Calculations on La<sub>2</sub>CdAs<sub>4</sub> (Pm) with DFT-r2SCAN yield a unit cell volume of 179.7 Å³ and a number of formula units Z of 1. With r²SCAN+rVV10, we obtain for TeSeO<sub>4</sub> (P2<sub>1</sub>) a unit cell volume of 173.8 Å³ and a number of formula units Z of 2. Calculations on CaCd<sub>2</sub>N<sub>2</sub> (P-3m1) with DFT-r2SCAN yield a unit cell volume (5 atoms) of 76.85 Å³. With r²SCAN+rVV10, we obtain for LiPrZnSb<sub>2</sub> (P2<sub>1</sub>/m) a unit cell volume (10 atoms) of 260.3 Å³ and a volume per atom of 26.03 Å³. Calculations on α-VIr with rev-vdW-DF2 yield a unit cell volume of 108.8 Å³, a number of atoms in the cell of 8 and a volume per atom of 13.60 Å³. With PET-OMAD-S (machine-learned potential), we obtain for HfZr<sub>4</sub>CN<sub>4</sub> (R-3m) a unit cell volume (hexagonal axes) of 356.6 Å³, a number of atoms in the cell of 30 and a volume per atom of 11.89 Å³. With DFT-r2SCAN, we obtain for Nb2MoBe2 (P4/mbm) a unit cell volume (10 atoms) of 136.1 Å³. With DFT-r2SCAN, we obtain for hexagonal rhenium diboride (P6<sub>3</sub>/mmc) a unit cell volume (Z = 2) of 54.48 Å³ and a volume per atom of 9.080 Å³.